Cs$_{2}$RbCrO$_{4}$ (No. 5); r2SCAN+U shifted to the HSE06 gap; theoretical onset above band gap 0.12 eV; onset of direct absorption at 10 per μm 4.99 eV; direct absorption at 589 nm 0.00 per μm; efficiency of an ideal solar cell 0.5 μm thick by direct absorption 5.3 %
NaBaAgGeS$_{4}$ (No. 82); r2SCAN shifted to the HSE06 gap; theoretical onset above band gap 0.62 eV; onset of direct absorption at 10 per μm 3.64 eV; direct absorption at 589 nm 0.00 per μm; efficiency of an ideal solar cell 0.5 μm thick by direct absorption 2.6 %